* CsHgCdF6 (space group C2/m): DFT (r2SCAN) cell volume (Z = 4) 669.6 Å³
* Co₂RhPt (space group P3m1): DFT-PBEsol cell volume V 101.9 Å³, number of atoms in the cell 8
* half-Heusler lithium zinc arsenide (space group F4̄3m): optB88-vdW volume of the unit cell 215.4 Å³, number of formula units Z 4, volume per atom 17.95 Å³
* AcBi12Sc11O36 (space group P1): DFT (r2SCAN) conventional cell volume (60 atoms) 839.4 Å³, volume per atom 13.99 Å³